antifluorite Rb2O (space group Fm-3m)
functional: r2SCAN+rVV10
mean on-site force constant Φii of Rb: 48 N/m
mean on-site force constant Φii of O: 44 N/m

Si₀.₃₆Al₀.₃₄Sc₀.₂₃Mg₀.₀₇OxNy glass (N/(N+O) = 0.13)
functional: HSE06
remark: a learned potential made the glass
calculated band gap Eg including band-tail states: 4.501 eV

Hf₂TiMoN₄ (space group P2/m)
functional: r²SCAN
formation energy: -1.51 eV atom⁻¹

cubic indium oxide (110)/silicon carbide (110) (F4̄3m) interface
functional: r2SCAN+rVV10
work of separation: 3.07 J m-2
shortest interatomic distance across the interface: 1.48 Å
dipole-induced potential shift at the interface: -1.37 eV

Ti6ON5 (space group C2/m)
functional: r²SCAN
mean Bader atomic volume of titanium: 7.9 Å³
mean Bader atomic volume of oxygen: 11.0 Å³
mean Bader atomic volume of nitrogen: 11.3 Å³

RbPBr₆ (space group C2/m), (001) in-plane biaxial strain of +3%, no out-of-plane cell relaxation
functional: GGA-PBEsol
lowest optical-branch frequency at the BZ center (negative for an imaginary mode): 21.47 cm⁻¹

ordered La₃BiTe₀.₅Se₁.₅ (space group C2/m)
functional: r2SCAN+rVV10
mean Bader atomic volume of lanthanum: 24.4 Å³
mean Bader atomic volume of bismuth: 44.5 Å³
mean Bader atomic volume of tellurium: 42.4 Å³
mean Bader atomic volume of selenium: 34.1 Å³

Mg₄RuPtGe₂ (space group P6̄m2)
functional: r²SCAN
reflectivity at 450 nm: 48 %
reflectivity at 550 nm: 47 %
reflectivity at 633 nm: 49 %
reflectivity at 650 nm: 48 %

Ho₃Pd₂Ga₉ (space group Immm)
functional: r²SCAN
shear modulus G: 52.5 GPa
modulus of elasticity in tension: 134 GPa
lateral contraction ratio ν: 0.28
mass density: 8.94 g/cm3
bulk modulus (K): 99.4 GPa

ordered TaNbGe₀.₅Si₀.₅ (space group P4mm), cell parameters taken from Ta₂Zr₂GeSi
functional: HSE06
lowest optical-branch frequency at the BZ center (negative for an imaginary mode): 60.98 cm⁻¹

Al3As2Sb (space group P3m1)
functional: LDA
remark: without LO-TO splitting
ω_max(Γ): 375 cm⁻¹

SrCu₉Ga₄ (space group I4/mcm)
functional: r²SCAN
Drude plasma frequency: 4.19 eV
root-mean-square Fermi velocity: 4.63 ×10⁵ m/s
ρλ: 14.2 ×10⁻¹⁶ Ω m²
smallest principal plasma frequency: 3.94 eV
Drude plasma energy (maximum over directions): 4.65 eV
resistivity × MFP along the best axis: 12.4 ×10⁻¹⁶ Ω m²

La₂RhGe₃ (space group Pmm2)
functional: r²SCAN
formation energy: -0.92 eV atom⁻¹

CsBrF₆ (caesium hexafluorobromate) (space group R3̄)
functional: r²SCAN
energy separation ΔE to the next valence band: 1.52 eV

Nb₄GeB₂P (space group P6̄m2)
functional: r²SCAN
niobium 4d density of states at the Fermi energy per eV per niobium atom: 0.60
germanium 4s density of states at the Fermi energy per eV per germanium atom: 0.015
germanium 4p density of states at the Fermi energy per eV per germanium atom: 0.36
boron 2p density of states at the Fermi energy per eV per boron atom: 0.074
phosphorus 3p density of states at the Fermi energy per eV per phosphorus atom: 0.072

Ti4Fe2O (space group Fd-3m)
functional: r²SCAN
normalized volume derivative of the magnetic moment, (V/M)(dM/dV): 2.54
bulk modulus (K): 159 GPa

YSc3O6 (space group Ia-3), interstitial H
functional: r2SCAN with HSE06 band edges
(+1/−1) thermodynamic transition level above the valence band edge: 3.44 eV
(+1/−1) thermodynamic transition level below the conduction band edge: 1.97 eV

BaMg₂Si (space group P4/nmm)
functional: r²SCAN
Im ε_inter at ħω = 0.5 eV: 13
Im ε_inter at ħω = 0.75 eV: 20
Im ε_inter at ħω = 1 eV: 10
Im ε_inter at ħω = 1.25 eV: 11
Im ε_inter at ħω = 1.5 eV: 17
Im ε_inter at ħω = 2 eV: 23

MgAs4 (space group P41212)
functional: r2SCAN+SOC
remark: The undoped crystal's own electrons and holes change the coefficient by 10 μV/K or more up to 10¹⁸ per cm³ at 900 K, and the second set's often at heavier doping and lower temperature too. Those values hang on the gap, and on giving electrons and holes the same relaxation time. r2SCAN usually makes a gap too narrow. HSE06 gives these bands a gap of 1.45 eV
thermopower S (undoped, a direction, 900 K): -98 μV/K

C₄₂H₁₈F₈O₄ (space group P1̄)
functional: r2SCAN+rVV10
F 2p orbital occupancy per atom: 5.1
occupied F 2p band centre relative to the VBM: -7.10 eV

MgGa₂Te₄ (space group P4̄2m)
functional: r2SCAN+rVV10
shear modulus G: 17 GPa
modulus of elasticity in tension: 44 GPa

Fe₂IrPd (space group P4/mmm), Ir-193 Moessbauer spectrometry
functional: r²SCAN
isomer shift at Ir nuclei with respect to a metallic Ir absorber: 0.64 mm/s

NpBr3 (space group P63/m)
functional: N12
calculated bandgap: 0.35 eV

C₆H₈BKN₄ (space group Cmc2₁), mobile electrons
functional: HSE06+SOC
maximum S²σ/τ at 300 K: 6.0 ×10¹⁰ W/(m K² s)
maximum S²σ/τ at 600 K: 13 ×10¹⁰ W/(m K² s)
maximum S²σ/τ at 900 K: 17 ×10¹⁰ W/(m K² s)